Calculated properties

[r²SCAN+rVV10] Nb3VC2N2 (space group P3m1, No. 156): average volume per atom = 10.6 Å3/atom
[PBEsol] RaAgSF (space group P4/nmm) (remark: doubtful): direction-averaged optical dielectric constant = 5.412, zero-frequency electronic refractive index (directional average) = 2.326
[r²SCAN+rVV10 with HSE06 band edges] interface between Ag(001) and rutile-structured GeO2(101): electron injection barrier = 1.01 eV
[r²SCAN+rVV10] orthorhombic BaSi2O5(100) with a rhombohedral NaTmS2(10-11) overlayer, lattice match 2: work of separation W_sep = 0.544 J/m2, shortest nearest-neighbor distance across the interface = 2.36 Å, interface dipole potential step ΔV = 1.19 eV
[r²SCAN] AgRh3Sc4 (space group P4/mmm, No. 123): density of states at the Fermi level = 0.41 per eV per atom
[r²SCAN+rVV10] AuK3Br2 (space group I4/mmm, No. 139): conduction-band effective mass parallel to the ab plane = 0.38 m0
[HSE06 + SOC] Y2VO8As (space group I-4m2, No. 119), hole carriers: peak τ-scaled power factor σS²/τ at 300 K = 14 ×10¹⁰ W/(m K² s), peak τ-scaled power factor σS²/τ at 600 K = 40 ×10¹⁰ W/(m K² s), peak τ-scaled power factor σS²/τ at 900 K = 53 ×10¹⁰ W/(m K² s)
[r²SCAN+U+rVV10] VTl3Li3Cl8 (space group R-3m, No. 166): conduction-band effective mass parallel to the ab plane = 0.41 m0, effective electron mass in the c direction = 0.50 m0
[r²SCAN] MoMn3C (space group P-4m2): incompressibility = 107 GPa
[r²SCAN] RuCo2Zr3 (space group P4/mmm, No. 123): zz component of the Co electric-field-gradient tensor in its principal axis system = 0.00 ×10²¹ V/m², zz component of the Ru electric-field-gradient tensor in its principal axis system = -0.21 ×10²¹ V/m², electric field gradient asymmetry η at the ruthenium nucleus = 0.00, Ru quadrupolar coupling constant CQ (absolute value) = 2.37 MHz, highest nuclear quadrupole resonance frequency of ruthenium = 0.710 MHz
[r²SCAN] alpha-potassium octahydrotriborate: electronic dielectric constant = 2.50, ionic dielectric constant = 2.79, refractive index = 1.58, optical birefringence = 0.077, sub-bandgap reflectance = 0.051, clamped-ion polarisability = 9.38 Å³ per formula unit
[r²SCAN] Cu2MgSiSeS3 (space group Cm): mean longitudinal optical phonon energy = 44 meV
[r²SCAN] Al4Mn5V (space group P4/mmm, No. 123): ⟨q_Bader⟩(V) = 0.59 e, ⟨q_Bader⟩(Mn) = -0.51 e, ⟨q_Bader⟩(Al) = 0.49 e
[r²SCAN] Bi4ZnPd15 (space group P4/mmm, No. 123): spectral reflectance R(λ) at 450 nm = 65 %, spectral reflectance R(λ) at 550 nm = 66 %, spectral reflectance R(λ) at 633 nm = 67 %, spectral reflectance R(λ) at 650 nm = 66 %
[r²SCAN] stannite-type copper manganese tin selenide, (110)-oriented surface, outermost layer Cu2Se2, subsurface MnSnSe2, from the bulk band edges: surface electron affinity χ = 5.32 eV
[SG4] HgCdMg2SSe3 (space group Amm2, No. 38): incompressibility = 51 GPa
[r²SCAN+rVV10] potassium thioarsenite (space group P2_13, No. 198): minimum As–S interatomic distance = 2.27 Å, minimum K–S interatomic distance = 3.10 Å
[HSE06] monoclinic HfO2 (space group P21/c), Al on Hf's site next to Si on Hf's site (remark: the host may rearrange around Al_Hf–Si_Hf(+1)): net spin magnetic moment ms at defect charge +1 = 2 μB
[HSE06] WZr3Se8 (space group R-3m, No. 166): calculated Eg = 0.00 eV
[r²SCAN+rVV10] PtBa3O4 (space group P4/mbm, No. 127): E_form = -2.26 eV atom⁻¹
[r²SCAN] Zn2Fe (space group I4_1/amd, No. 141): second-order elastic constant C11 = 157 GPa, second-order elastic constant C12 = 94.3 GPa, second-order elastic constant C13 = 119 GPa, second-order elastic constant C33 = 139 GPa, second-order elastic constant C44 = 87.8 GPa, second-order elastic constant C66 = 67.1 GPa
[r²SCAN] ZnTi8C4 (space group C2/m, No. 12): zz component of the Zn electric-field-gradient tensor in its principal axis system = 1.30 ×10²¹ V/m², electric field gradient asymmetry η at the zinc nucleus = 0.07, Zn quadrupolar coupling constant CQ (absolute value) = 3.84 MHz, highest nuclear quadrupole resonance frequency of zinc = 1.15 MHz
[r²SCAN+rVV10 with HSE06 band edges] TlBiS2 (space group R-3m), Bi on Tl's site, in the growth that favours it most: formation energy E_f of the defect with charge +2 for a Fermi level at the top of the valence band = -0.58 eV, formation energy E_f of the defect with charge +1 for a Fermi level at the top of the valence band = 0.25 eV, formation energy E_f of the defect with charge 0 for a Fermi level at the top of the valence band = 1.08 eV
[r²SCAN] GaLi3Cs2O4 (space group Ibam, No. 72): energy above the convex hull = 0.0 meV atom⁻¹, E_coh = 3.95 eV atom⁻¹, density = 4.70 g/cc